Formula, Symmetry, Method, Absolute Raman efficiency of the dominant peak [×10⁻⁹ per cm per sr], Raman efficiency summed over all modes [×10⁻⁹ per cm per sr]
neptunium monoarsenide, Fm-3m, r2SCAN meta-GGA, 0, 0
cubic titanium trialuminide, -, r2SCAN meta-GGA, 0, 0